A15 V3Si (Pm-3n) was studied in revPBE, where its unit cell volume equals 105.4 Å³ and its number of atoms in the cell equals 8.

Sn2SiN4 (P2_1/m) was studied in DFT (LDA), where its conventional cell volume equals 194.0 Å³ and its number of formula units Z equals 2.

Within DFT (r2SCAN), Pd8SiGe3 (I4mm) is found to have a cell volume V of 366.2 Å³ and a number of formula units Z of 2.

LiZrBi (P4/nmm) was studied in N12, where its unit cell volume equals 140.0 Å³ and its number of atoms in the cell equals 6.

TiMo2RuN2 (Imm2) was studied in PET-OMAD-S (machine-learned potential), where its volume of the conventional unit cell (12 atoms) equals 138.0 Å³ and its volume per atom equals 11.50 Å³.

GdBeGa (P-6m2) was studied in DFT (r2SCAN), where its volume of the unit cell equals 56.49 Å³ and its number of atoms in the cell equals 3.

HgPb3Se3Te (R3m) was studied in hybrid DFT (HSE06), where its unit-cell volume (hexagonal axes, 24 atoms) equals 778.4 Å³ and its volume per atom equals 32.43 Å³.

barium orthoplumbate (Ba2PbO4) (Pbam) was studied in PET-OMAD-S (machine-learned potential), where its volume of the conventional unit cell equals 248.4 Å³, its number of formula units Z equals 2 and its volume per atom equals 17.74 Å³.